Compound, Space group, Functional, Result
RhCo, #141, MACE-MPA-0 (machine-learned potential), cell volume (Z = 4) 102.7 Å³
Fe₃Sn₄, #12, DFT (r2SCAN), conventional cell volume 266.7 Å³; number of atoms in the cell 14
Ta₃Nb₃Ga₂N₂, #8, DFT-PBEsol, conventional cell volume 283.3 Å³; number of atoms in the cell 20
Cs₂NaGaI₄, #10, hybrid DFT (HSE06), conventional cell volume 370.8 Å³; number of atoms in the cell 8
Mo4S7Se, Pm, PET-MAD-S 1.6+D3(BJ) (machine-learned potential), unit cell volume (12 atoms) 218.8 Å³
LiCd₁₁Zn₁₁BO₂₄, #1, B3LYP, conventional cell volume (48 atoms) 663.8 Å³
SrPbPBr, #25, rVV10, volume of the conventional unit cell (Z = 1) 165.2 Å³; volume per atom 41.30 Å³
FeCo₃, #194, DFT (r2SCAN), cell volume V 88.48 Å³; number of atoms in the cell 8; volume per atom 11.06 Å³
CrCoGe, #63, DFT (r2SCAN), unit cell volume (12 atoms) 151.1 Å³
GeSi, #45, GFN1-xTB (tight binding), unit cell volume 340.6 Å³; number of atoms in the cell 16
HfNb3PtIn, P1, DFT-PBEsol, volume of the unit cell (12 atoms) 215.1 Å³; volume per atom 17.92 Å³
rock-salt LuS, -, PET-OMat-S (machine-learned potential), volume of the unit cell (Z = 4) 155.5 Å³
Ti₂VO₅, #63, PBE+U, unit cell volume (Z = 4) 382.7 Å³; volume per atom 11.96 Å³
Ta₂ZrCN₂, #6, DFT (r2SCAN), volume of the conventional unit cell (6 atoms) 73.83 Å³
Bi₂MoO₆, #64, r2SCAN+rVV10, volume of the conventional unit cell 474.5 Å³; number of formula units Z 4
Li₃CaMnN₃, #148, r2SCAN+rVV10, cell volume (hexagonal axes) 513.1 Å³; number of atoms in the cell 48; volume per atom 10.69 Å³